Within DFT-r2SCAN, CoTeBr [Pmmn] is found to have a largest spin moment on one atom of 0.340 μB.
Ca2SbO2Se2 [C2/m] was studied in DFT-r2SCAN, where its field gradient Vzz (Se) equals -23.5 ×10²¹ V/m² and its field gradient's asymmetry (Se) equals 0.47.
Ti12CuSn3 [Pmmm] was studied in DFT-r2SCAN, where its nearest neighbours (Ti–Ti) equals 2.42 Å, its nearest neighbours (Ti–Cu) equals 2.77 Å and its nearest neighbours (Ti–Sn) equals 2.89 Å.
SrIrF6 [R-3] was studied in DFT-r2SCAN, where its energy above hull equals 34 meV/atom, its cohesive energy equals 4.42 eV/atom, its density equals 5.12 g/cm³ and its formation energy with spin-orbit coupling equals -2.681 eV/atom.
ordered Ti3Ga0.5Al0.5 [Fm-3m] was studied in DFT-r2SCAN, where its bulk modulus equals 111 GPa.
amorphous Hf44Sc44Y12 oxide was studied in r²SCAN+rVV10 (remark: a learned potential made the glass; this method failed its lab check; its conductivities tend to be low), where its Allen-Feldman thermal conductivity (100 K) equals 0.414 W/(m K), its Allen-Feldman thermal conductivity (150 K) equals 0.596 W/(m K), its Allen-Feldman thermal conductivity (200 K) equals 0.729 W/(m K), its Allen-Feldman thermal conductivity (250 K) equals 0.823 W/(m K), its Allen-Feldman thermal conductivity (400 K) equals 0.967 W/(m K) and its Allen-Feldman thermal conductivity (500 K) equals 1.01 W/(m K).
LuCuB5O10 [Ibam] was studied in r²SCAN and HSE06, where its strongest infrared line equals 1374 cm-1, its strongest infrared line's intensity equals 4136 km/mol, its total infrared intensity equals 16555 km/mol and its highest polar longitudinal frequency equals 1554 cm-1.
MnTa4S8 [P63/mmc] was studied in DFT-r2SCAN, where its bulk modulus equals 71 GPa.